AgAu(SeO4)2 [P-1] by r²SCAN+rVV10 => enthalpy of formation -0.48 eV per atom
trigonal Y3Ag2Ir [P-3m1, #164] by GGA-PBEsol => enthalpy of formation -0.52 eV per atom